[r²SCAN] Ce3Ni6Si2 (Im-3m): unscreened Drude ħω_p = 1.31 eV, lowest plasmon excitation energy = 15.31 eV, Q_LSP (−ε′/ε″) at 633 nm = 0.20, solar-weighted absorptance of an optically thick sample = 40 %, visible light transmittance of a 10 nm film = 19 %, average interband ε₂ between 800 and 2500 nm = 49
[r2SCAN+rVV10] Zn2CdMgTe4 (I-4, tetragonal): atomic volume = 30.9 Å^3/atom
[r²SCAN] Co6Mn5Si (Immm, orthorhombic): plasma energy ħω_p = 2.57 eV, root mean square (RMS) electron velocity on the Fermi surface = 2.36 ×10⁵ m/s, ρ0 × λ = 20.0 ×10⁻¹⁶ Ω m², smallest intraband plasma frequency = 2.47 eV, ωp,max = 2.65 eV, ρλ product along the best axis = 18.8 ×10⁻¹⁶ Ω m²
[a dielectric-dependent hybrid+SOC] BiScO3/NaNb0.5Ta0.5O3 heterojunction on KTaO3(001): valence band offset Ev(BiScO3) − Ev(NaTa0.5Nb0.5O3) = 0.715 eV, theoretical band gap Eg of BiScO3 = 3.52 eV, theoretical band gap Eg of NaNb0.5Ta0.5O3 = 3.55 eV
[r2SCAN+rVV10] SnGaBr3 (R3c, rhombohedral): Vzz(Br) = 19.3 ×10²¹ V/m², asymmetry parameter of the electric field gradient at Br = 0.39, Br NQCC (absolute value) = 144 MHz, highest ν_NQR(Br) = 73.8 MHz
[derived from the RPA on formation and cohesion (on r2SCAN's orbitals)] aragonite-type lanthanum borate: formation energy per oxygen atom in the random phase approximation = -5.55 eV
[r²SCAN] Zn8Au3Ag (Fmmm, orthorhombic): Fermi-level density of states = 0.31 per eV per atom
[r²SCAN] sodalite-type Al6Ca4O12S (I-43m, cubic): one-dimensional rms displacement of Ca atoms at 298 K = 0.104 Å, one-dimensional rms displacement of Al atoms at 298 K = 0.081 Å, one-dimensional rms displacement of O atoms at 298 K = 0.107 Å, one-dimensional rms displacement of S atoms at 298 K = 0.110 Å
[r²SCAN] Pt3RhB2 (C2/m, monoclinic): total DOS at the Fermi energy calculated with SOC = 0.33 per eV per atom, cohesion energy calculated with SO coupling = 5.79 eV atom⁻¹
[r2SCAN+rVV10 with HSE06 band edges] Li2S(110) [Fm-3m]/Al2O3(100) [C2/m] interface: valence band offset Ev(Li2S) − Ev(Al2O3) = 2.00 eV, conduction band offset Ec(Li2S) − Ec(Al2O3) = -0.315 eV
[HSE06] Sb2Te5, neutral point defect Sb_Te (4-fold site) in a sheet, Sb-rich environment, 35 atoms per supercell (remark: doubtful: it includes the strain energy of another functional's geometry): formation enthalpy = 0.55 eV
[LDA] BaPdAlSi2 (I-4m2), (100) surface, 4.3 Å film: near-Fermi-level density of states (DOS, window half-width ≈ 0.2 eV) = 0.309 states/eV per atom